| crystal | symmetry | case | method | remark | result | lab value |
|---|---|---|---|---|---|---|
| trigonal BaIrMnO6 | P312, trigonal | temperature: 300 K | r2SCAN+U | - | phononic part of the thermal conductivity for heat flow along the crystallographic a axis 6.4 W/mK; lattice thermal conductivity along the b axis 6.4 W/mK; LTC along the c-axis 3.4 W/mK | - |
| orthorhombic HfPbS3 | Pnma, orthorhombic | temperature: 600 K | r2SCAN+rVV10 | - | phononic part of the thermal conductivity for heat flow along the crystallographic a axis 0.49 W/mK; lattice thermal conductivity along the b axis 1.5 W/mK; LTC along the c-axis 0.43 W/mK | - |
| monoclinic MgMnO5P | Cc, monoclinic | temperature: 600 K | r2SCAN+U | - | κph 2.4 W/mK; monoisotopic lattice thermal conductivity 2.4 W/mK; κL at 100 nm grain size 2.2 W/mK; phonon thermal diffusivity Dph 0.73 mm²/s; CV 3.34 MJ/(m³ K); anharmonic phonon linewidth as a percentage of phonon frequency (weighted by heat capacity) 5.4 | - |
| tetragonal AsCuGa2Te2 | I-4m2, tetragonal | temperature: 300 K | r2SCAN+rVV10 | - | κph 14 W/mK; monoisotopic lattice thermal conductivity 14 W/mK; κL at 100 nm grain size 6.5 W/mK; phonon thermal diffusivity Dph 9.0 mm²/s; CV 1.55 MJ/(m³ K); anharmonic phonon linewidth as a percentage of phonon frequency (weighted by heat capacity) 0.73 | - |
| Ba2MnSi2O7 | P-421m | at 600 K | r2SCAN+U | - | κph 1.5 W/mK; monoisotopic lattice thermal conductivity 1.5 W/mK; κL at 100 nm grain size 1.2 W/mK; phonon thermal diffusivity Dph 0.62 mm²/s; CV 2.38 MJ/(m³ K); anharmonic phonon linewidth as a percentage of phonon frequency (weighted by heat capacity) 5.7 | - |
| triclinic La4O12Zr3 | P-1, triclinic | temperature: 300 K | r2SCAN meta-GGA | - | κph 4.5 W/mK; monoisotopic lattice thermal conductivity 4.5 W/mK; κL at 100 nm grain size 3.1 W/mK; phonon thermal diffusivity Dph 2.0 mm²/s; CV 2.26 MJ/(m³ K); anharmonic phonon linewidth as a percentage of phonon frequency (weighted by heat capacity) 2.6 | - |
| trigonal CoLaO6Te | P312, trigonal | temperature: 300 K | r2SCAN+U | - | κph 9.5 W/mK; monoisotopic lattice thermal conductivity 9.6 W/mK; κL at 100 nm grain size 6.5 W/mK; phonon thermal diffusivity Dph 4.1 mm²/s; CV 2.33 MJ/(m³ K); anharmonic phonon linewidth as a percentage of phonon frequency (weighted by heat capacity) 0.83 | - |
| tetragonal LaLiO4Ti | P4/nmm, tetragonal | temperature: 600 K | r2SCAN meta-GGA | - | κph 3.6 W/mK; monoisotopic lattice thermal conductivity 3.6 W/mK; κL at 100 nm grain size 3.1 W/mK; phonon thermal diffusivity Dph 1.1 mm²/s; CV 3.14 MJ/(m³ K); anharmonic phonon linewidth as a percentage of phonon frequency (weighted by heat capacity) 6.3 | - |
| monoclinic AlMnO5P | P21/c, monoclinic | temperature: 300 K | r2SCAN+U | - | κph 5.1 W/mK; monoisotopic lattice thermal conductivity 5.1 W/mK; κL at 100 nm grain size 3.5 W/mK; phonon thermal diffusivity Dph 2.5 mm²/s; CV 2.07 MJ/(m³ K); anharmonic phonon linewidth as a percentage of phonon frequency (weighted by heat capacity) 1.8 | - |
| SnTa2O6 | C2/c | at 600 K | r2SCAN meta-GGA | - | κph 2.0 W/mK; monoisotopic lattice thermal conductivity 2.0 W/mK; κL at 100 nm grain size 1.8 W/mK; phonon thermal diffusivity Dph 0.67 mm²/s; CV 2.96 MJ/(m³ K); anharmonic phonon linewidth as a percentage of phonon frequency (weighted by heat capacity) 7.7 | - |
| ZnP3 | Pmmn | at 600 K | r2SCAN meta-GGA | metallic, and in good metals electrons carry most of the heat; the lattice part leaves out scattering by electrons, so may be too high | phononic part of the thermal conductivity for heat flow along the crystallographic a axis 6.3 W/mK; lattice thermal conductivity along the b axis 7.0 W/mK; LTC along the c-axis 5.0 W/mK | - |
| orthorhombic MgO | Ibam, orthorhombic | temperature: 300 K | r2SCAN meta-GGA | - | phononic part of the thermal conductivity for heat flow along the crystallographic a axis 24 W/mK; lattice thermal conductivity along the b axis 25 W/mK; LTC along the c-axis 70 W/mK | MgO (cubic, Fm-3m): thermal conductivity 36 W/(m K), thermal conductivity 37.7 W/(m K) (311 K) |
| triclinic O7Sr2V2 | - | temperature: 300 K | r2SCAN meta-GGA | - | phononic part of the thermal conductivity for heat flow along the crystallographic a axis 1.1 W/mK; lattice thermal conductivity along the b axis 1.0 W/mK; LTC along the c-axis 1.1 W/mK | - |
| double perovskite MnNiO6Sm2 | - | temperature: 600 K | r2SCAN+U | - | phononic part of the thermal conductivity for heat flow along the crystallographic a axis 3.4 W/mK; lattice thermal conductivity along the b axis 3.0 W/mK; LTC along the c-axis 3.7 W/mK | - |
| orthorhombic CrO | Cccm, orthorhombic | temperature: 300 K | r2SCAN+U | - | phononic part of the thermal conductivity for heat flow along the crystallographic a axis 53 W/mK; lattice thermal conductivity along the b axis 52 W/mK; LTC along the c-axis 45 W/mK | - |
| monoclinic As2Ba2O8Pd | C2/m, monoclinic | temperature: 600 K | r2SCAN meta-GGA | - | κph 1.4 W/mK; monoisotopic lattice thermal conductivity 1.4 W/mK; κL at 100 nm grain size 1.2 W/mK; phonon thermal diffusivity Dph 0.66 mm²/s; CV 2.17 MJ/(m³ K); anharmonic phonon linewidth as a percentage of phonon frequency (weighted by heat capacity) 6.4 | - |
| monoclinic Br3Ir | C2/m, monoclinic | temperature: 600 K | r2SCAN+rVV10 | - | κph 3.0 W/mK; monoisotopic lattice thermal conductivity 3.1 W/mK; κL at 100 nm grain size 2.2 W/mK; phonon thermal diffusivity Dph 2.0 mm²/s; CV 1.56 MJ/(m³ K); anharmonic phonon linewidth as a percentage of phonon frequency (weighted by heat capacity) 1.8 | - |
| monoclinic Ca2CrO6Sb | P21/m, monoclinic | temperature: 300 K | r2SCAN+U | - | phononic part of the thermal conductivity for heat flow along the crystallographic a axis 6.4 W/mK; lattice thermal conductivity along the b axis 7.8 W/mK; LTC along the c-axis 6.7 W/mK | - |
| B19 AuTi martensite | - | temperature: 300 K | r2SCAN meta-GGA | metallic, and in good metals electrons carry most of the heat; the lattice part leaves out scattering by electrons, so may be too high | phononic part of the thermal conductivity for heat flow along the crystallographic a axis 6.0 W/mK; lattice thermal conductivity along the b axis 6.3 W/mK; LTC along the c-axis 4.3 W/mK | - |
| cubic Lu2O4Sr | Fd-3m, cubic | temperature: 300 K | r2SCAN meta-GGA | - | κph 12 W/mK; monoisotopic lattice thermal conductivity 12 W/mK; κL at 100 nm grain size 5.8 W/mK; phonon thermal diffusivity Dph 5.7 mm²/s; CV 2.18 MJ/(m³ K); anharmonic phonon linewidth as a percentage of phonon frequency (weighted by heat capacity) 1.8 | - |
| Sr2(SeO4)F2 | C2/c | at 600 K | r2SCAN meta-GGA | - | κph 1.2 W/mK; monoisotopic lattice thermal conductivity 1.2 W/mK; κL at 100 nm grain size 1.2 W/mK; phonon thermal diffusivity Dph 0.46 mm²/s; CV 2.66 MJ/(m³ K); anharmonic phonon linewidth as a percentage of phonon frequency (weighted by heat capacity) 6.6 | - |
| Ge3SiO8 | P3221 | at 300 K | r2SCAN meta-GGA | - | phononic part of the thermal conductivity for heat flow along the crystallographic a axis 3.5 W/mK; lattice thermal conductivity along the b axis 3.5 W/mK; LTC along the c-axis 8.8 W/mK | - |
| monoclinic Ca2Ge3O8 | C2/m, monoclinic | temperature: 300 K | r2SCAN meta-GGA | - | κph 7.6 W/mK; monoisotopic lattice thermal conductivity 7.7 W/mK; κL at 100 nm grain size 4.8 W/mK; phonon thermal diffusivity Dph 2.9 mm²/s; CV 2.60 MJ/(m³ K); anharmonic phonon linewidth as a percentage of phonon frequency (weighted by heat capacity) 2.5 | - |
| tetragonal BLiO4Si | I-4, tetragonal | temperature: 300 K | r2SCAN meta-GGA | - | κph 28 W/mK; monoisotopic lattice thermal conductivity 29 W/mK; κL at 100 nm grain size 17 W/mK; phonon thermal diffusivity Dph 11 mm²/s; CV 2.49 MJ/(m³ K); anharmonic phonon linewidth as a percentage of phonon frequency (weighted by heat capacity) 0.83 | - |
| monoclinic Ge3SiTi4 | P21/m, monoclinic | temperature: 600 K | r2SCAN meta-GGA | metallic, and in good metals electrons carry most of the heat; by r2SCAN, their part is 24 W/(m K) at 300 K; the lattice part leaves out scattering by electrons, so may be too high | κph 6.9 W/mK; monoisotopic lattice thermal conductivity 7.0 W/mK; κL at 100 nm grain size 5.1 W/mK; phonon thermal diffusivity Dph 2.7 mm²/s; CV 2.58 MJ/(m³ K); anharmonic phonon linewidth as a percentage of phonon frequency (weighted by heat capacity) 1.3 | - |
| Ba3(PO4)2 | R-3m | at 300 K | r2SCAN meta-GGA | - | κph 1.9 W/mK; monoisotopic lattice thermal conductivity 1.9 W/mK; κL at 100 nm grain size 1.5 W/mK; phonon thermal diffusivity Dph 0.96 mm²/s; CV 2.01 MJ/(m³ K); anharmonic phonon linewidth as a percentage of phonon frequency (weighted by heat capacity) 2.8 | - |
| rhombohedral DyFO | - | temperature: 300 K | r2SCAN meta-GGA | - | κph 6.9 W/mK; monoisotopic lattice thermal conductivity 6.9 W/mK; κL at 100 nm grain size 4.8 W/mK; phonon thermal diffusivity Dph 2.6 mm²/s; CV 2.65 MJ/(m³ K); anharmonic phonon linewidth as a percentage of phonon frequency (weighted by heat capacity) 2.7 | - |
| monoclinic Ag2GeO6Sc2 | C2/m, monoclinic | temperature: 300 K | r2SCAN meta-GGA | - | κph 13 W/mK; monoisotopic lattice thermal conductivity 13 W/mK; κL at 100 nm grain size 7.6 W/mK; phonon thermal diffusivity Dph 5.5 mm²/s; CV 2.30 MJ/(m³ K); anharmonic phonon linewidth as a percentage of phonon frequency (weighted by heat capacity) 2.5 | - |
| orthorhombic Ca3OSi | Pnma, orthorhombic | temperature: 300 K | r2SCAN meta-GGA | - | phononic part of the thermal conductivity for heat flow along the crystallographic a axis 3.3 W/mK; lattice thermal conductivity along the b axis 3.4 W/mK; LTC along the c-axis 3.6 W/mK | - |
| monoclinic BaIn2P2 | P21/m, monoclinic | temperature: 600 K | r2SCAN+rVV10 | - | κph 1.5 W/mK; monoisotopic lattice thermal conductivity 1.5 W/mK; κL at 100 nm grain size 1.2 W/mK; phonon thermal diffusivity Dph 1.0 mm²/s; CV 1.50 MJ/(m³ K); anharmonic phonon linewidth as a percentage of phonon frequency (weighted by heat capacity) 2.4 | - |
| alpha-B3O6Sm | - | temperature: 300 K | r2SCAN meta-GGA | - | phononic part of the thermal conductivity for heat flow along the crystallographic a axis 6.1 W/mK; lattice thermal conductivity along the b axis 2.7 W/mK; LTC along the c-axis 3.4 W/mK | - |
| trigonal NiO6SnTe | P-31c, trigonal | temperature: 600 K | r2SCAN+U | - | phononic part of the thermal conductivity for heat flow along the crystallographic a axis 11 W/mK; lattice thermal conductivity along the b axis 11 W/mK; LTC along the c-axis 11 W/mK | - |